Calculated properties

Within Boltzmann equation in the hybrid HSE06, HgBe4I10 (P1) (temperature: 300) is found to have an average lattice thermal conductivity at 300 K (HSE06) of 0.27 W/(m K), a lattice contribution to the thermal conductivity at 300 K, minimized over direction (Boltzmann equation, HSE06 hybrid functional) of 0.22 W/(m K), a HSE06 Boltzmann-transport lattice thermal conductivity anisotropy (highest/lowest direction) at 300 K of 1.54, a mode-averaged relative phonon linewidth ⟨Γ/ω⟩ (HSE06 + BTE, 300 K) of 4.50 % and a wave-like tunneling fraction of κL at 300 K from the Boltzmann transport equation with HSE06 of 23.00 %.
Within Boltzmann equation in the hybrid HSE06, Cs2Ga2TaO9As (P21/m, no. 11) (temperature: 300) is found to have an average lattice thermal conductivity at 300 K (HSE06) of 1.18 W/(m K), a lattice contribution to the thermal conductivity at 300 K, minimized over direction (Boltzmann equation, HSE06 hybrid functional) of 1.01 W/(m K), a HSE06 Boltzmann-transport lattice thermal conductivity anisotropy (highest/lowest direction) at 300 K of 1.46, a mode-averaged relative phonon linewidth ⟨Γ/ω⟩ (HSE06 + BTE, 300 K) of 4.07 % and a wave-like tunneling fraction of κL at 300 K from the Boltzmann transport equation with HSE06 of 31.92 %.